First-principles data

We ran r²SCAN on NaSn2Sb2 (C2/m, No. 12) and found that its net magnetic moment per f.u. is 0.00 μ_B.
We ran r2SCAN+D4 on Ag3BiSe3 (R3c, No. 161) and found that its net magnetic moment per f.u. is 0.00 μ_B.
When MgGeO3 (R32, No. 155) is calculated with r²SCAN, the net magnetic moment per f.u. is 0.00 μ_B.
We ran r²SCAN on ScTa3Mn8 (Cm, No. 8) and found that its net magnetic moment per f.u. is 5.41 μ_B.
When Sc5As2Se (Pnma, No. 62) is calculated with r2SCAN+rVV10, the net magnetic moment per f.u. is 0.00 μ_B.
When TiHg (P4/nmm) is calculated with GGA-PBEsol, the net magnetic moment per f.u. is 0.00 μ_B.
When MgVN2 (R-3m, No. 166) is calculated with SCAN+rVV10 (remark: other calculations of this phase find no net moment), the net magnetic moment per f.u. is 0.95 μ_B.
We ran r2SCAN+rVV10 on NiSe4 (C2/m, No. 12) (remark: the magnetic order is undecided) and found that its net magnetic moment per f.u. is 0.27 μ_B.
We ran HSE on LaCoCd5 (P4/mmm, No. 123) (remark: doubtful: the cells may be in different spin or electronic states, so their differences needn't come from the stated change; another spin order may be lower) and found that its net magnetic moment per f.u. is 1.85 μ_B.
We ran HSE06+D3 on Sc16Sn4O19F18 (P1, No. 1) and found that its net magnetic moment per f.u. is 0.00 μ_B.
We ran r2SCAN+rVV10 on MgSnF6 (R-3) and found that its net magnetic moment per f.u. is 0.00 μ_B.
We ran r²SCAN on LiBa2Fe3O6 (Fmmm, No. 69) and found that its net magnetic moment per f.u. is 0.00 μ_B.
When Mn4Co6SiGe (Amm2, No. 38) is calculated with GGA-PBEsol (remark: another spin order may be lower), the net magnetic moment per f.u. is 18.02 μ_B.
When Y2Zn2InAl (Cm, No. 8) is calculated with r²SCAN, the net magnetic moment per f.u. is 0.26 μ_B.
When VZr2Se3S3 (P1, No. 1) is calculated with BEEF-vdW (remark: another spin order may be lower), the net magnetic moment per f.u. is 1.00 μ_B.
When V2(PO4)N (Fdd2, No. 43) is calculated with r2SCAN+rVV10, the net magnetic moment per f.u. is 0.00 μ_B.